{"compound": "PtGeS3", "space_group": "Pmma", "method": "HSE06+D3", "bandgap calculated with spin–orbit coupling (SOC) [eV]": 1.51, "E_hull (compound itself excluded from the hull) [meV/atom]": 43}
{"compound": "SrCd₂I₆", "space_group": "P-3m1", "system": "gap: HSE06, wavelength: 589, thickness: 500", "method": "HSE06, changed by as much as spin-orbit coupling changes PBE's", "bandgap calculated with spin–orbit coupling (SOC) [eV]": 3.18}
{"compound": "beta-silicon nitride", "system": "temperature: 300, bands: hse06, carriers: electrons, doping: 19", "method": "derived from HSE06 and from r2SCAN's bands fitted to HSE06's (with spin-orbit coupling)", "bandgap calculated with spin–orbit coupling (SOC) [eV]": 5.79, "measured": "Si3N4 (amorphous): band gap = 5.0 eV (stoichiometric)"}
{"compound": "GaPN₂", "space_group": "Pc", "system": "temperature: 300, bands: hse06, carriers: holes, doping: 19", "method": "derived from HSE06 and from r2SCAN's bands fitted to HSE06's (with spin-orbit coupling)", "bandgap calculated with spin–orbit coupling (SOC) [eV]": 3.26}
{"compound": "KNa7Be4I16", "space_group": "Pm", "method": "HSE", "bandgap calculated with spin–orbit coupling (SOC) [eV]": 4.11}
{"compound": "KSbTe₂", "space_group": "R-3m", "system": "temperature: 300, carriers: holes, doping: 19", "method": "r2SCAN's bands with HSE06's correction to the gap (with spin-orbit coupling)", "bandgap calculated with spin–orbit coupling (SOC) [eV]": 1.06}
{"compound": "AgTmTe2", "space_group": "P-3m1", "method": "derived from HSE06 and from r2SCAN's bands with HSE06's correction to the gap (with spin-orbit coupling)", "remark": "4f levels left out", "bandgap calculated with spin–orbit coupling (SOC) [eV]": 0.91}
{"compound": "monoclinic indium tantalate", "system": "temperature: 300, bands: hse06, carriers: holes, doping: 19", "method": "derived from HSE06 and from r2SCAN's bands fitted to HSE06's (with spin-orbit coupling)", "bandgap calculated with spin–orbit coupling (SOC) [eV]": 5.33}
{"compound": "K4Na3Tl2Lu9O18", "space_group": "C2/m", "method": "r2SCANh", "bandgap calculated with spin–orbit coupling (SOC) [eV]": 3.76, "calculated density [g/cm3]": 7.85, "E_hull (compound itself excluded from the hull) [meV/atom]": 31}
{"compound": "KAg2Cl3", "space_group": "Immm", "method": "r2SCAN's bands with HSE06's correction to the gap (with spin-orbit coupling)", "bandgap calculated with spin–orbit coupling (SOC) [eV]": 2.68}